Calculated properties

crystal, space group, theory, result
AuBi8Pt2, No. 12, r2SCAN+rVV10, E_f -0.03 eV atom⁻¹
Co3NbO16P4, No. 6, r2SCAN+U, main component V_zz of the EFG tensor at Nb 15.2 ×10²¹ V/m²; EFG asymmetry parameter η at the Nb site 0.53; Nb quadrupolar coupling magnitude 117 MHz; highest Nb NQR frequency 19.1 MHz
TlLaSiS4, P21, r2SCAN+rVV10, n-type DOS effective mass 1.0 m₀; effective density of states in the conduction band at room temperature 2.6e+19 per cm³; energy offset of the second conduction band from the first 0.49 eV; effective mass (holes) 1.1 m₀; valence-band density-of-states effective mass 4.8 m₀; valence band effective density of states N_v at room temperature 2.6e+20 per cm³
AlHf3Ru4, No. 166, DFT (r2SCAN), E_f -0.85 eV atom⁻¹